NpNaSeS (R3m, #160) was studied in r2SCAN+rVV10, where its cell volume V (hexagonal axes, Z = 3) equals 310.9 Å³ and its volume per atom equals 25.91 Å³.
Within r2SCAN, EuTaO2N (Pmma) is found to have a cell volume V (Z = 2) of 130.7 Å³.
Within PBEsol+D3(BJ), 2H-indium arsenide is found to have a cell volume V (4 atoms) of 109.1 Å³ and a volume per atom of 27.27 Å³.
Within PBEsol+D3(BJ), InGaP2 (P3m1) is found to have a cell volume V of 89.21 Å³, a number of formula units Z of 1 and a volume per atom of 22.30 Å³.
the indium gallium nitride InGa$_{5}$N$_{6}$ (R3, #146) was studied in PBEsol, where its cell volume V (hexagonal axes) equals 431.4 Å³ and its number of formula units Z equals 3.
CdZnTe2 (P3m1) was studied in Stillinger-Weber (force field), where its cell volume V equals 124.1 Å³ and its number of formula units Z equals 1.
the magnesium tin oxide MgSnO$_{2}$ (Imma, #74) was studied in rev-vdW-DF2, where its cell volume V (Z = 4) equals 281.9 Å³.
Na2TeI6 (R-3) was studied in r2SCAN+rVV10, where its cell volume V (hexagonal axes, Z = 3) equals 1032 Å³.
Within r2SCAN+rVV10, C$_{26}$H$_{38}$N$_{6}$Ni (C2/m, #12) is found to have a cell volume V (142 atoms) of 1264 Å³.
the zirconium tantalum boride ZrTaB$_{2}$ (P4/mmm, #123) was studied in PBEsol, where its cell volume V (Z = 1) equals 51.66 Å³.
ordered GeSe$_{0.5}$S$_{0.5}$ (R3m, #160) was studied in r2SCAN+rVV10, where its cell volume V (hexagonal axes, 12 atoms) equals 260.6 Å³.
Within r2SCAN, VRu$_{2}$Ga intermetallic (Pm$\bar{3}$m, #221) is found to have a cell volume V (Z = 4) of 214.8 Å³.